| formula | symmetry | method | result |
|---|---|---|---|
| BaSrCuGe₃ | Fmmm | r2SCAN | unscreened Drude plasma energy 1.66 eV; minimum principal-axis bare plasma energy ħω_p,min 1.27 eV; lowest plasmon frequency 11.86 eV; percentage of solar radiation absorbed by an opaque slab 57 %; daylight transmission at 10 nm thickness 30 %; spectral width of the indefinite-permittivity range 0.00 eV |
| Hf5Sn2 | Cmcm | r2SCAN | average atomic basin volume of hafnium from Bader analysis 18.9 Å^3; average atomic basin volume of tin from Bader analysis 31.2 Å^3 |